Computed values

SrCoGe2O6 in R-3
functional: r2SCAN+U
unit cell volume (hexagonal axes, 30 atoms): 397.2 Å³
volume per atom: 13.24 Å³